Computed values

Within PBEsol, SrCuO2 [Cmcm] is found to have a unit cell volume (Z = 4) of 224.3 Å³.
Within r2SCAN, VMo [Cmmm] is found to have a unit cell volume (4 atoms) of 57.57 Å³.
Within PBEsol, Cs2InBiI6 [R3] is found to have a unit cell volume (hexagonal axes) of 1409 Å³ and a number of formula units Z of 3.
Within r2SCAN, LaCo2B2 [I4/mmm] is found to have a unit cell volume (10 atoms) of 131.9 Å³.